Pd₂CoFeAs₂ (space group P-4m2) by DFT-PBEsol -> total magnetic moment 0.18 μB/formula unit
Pd₁₂Cu₄S₇ (space group I-43m) by DFT-r2SCAN -> magnetic moment per formula unit 0.00 μB
BiCa₃BO₃ (space group P6₃/mmc) by DFT-PBE -> total spin moment 0.00 μB/formula unit
VSnS2Se2 (space group P-3m1) by PBE+D3(BJ) (remark: another spin order may be lower) -> magnetic moment 1.12 μB per formula unit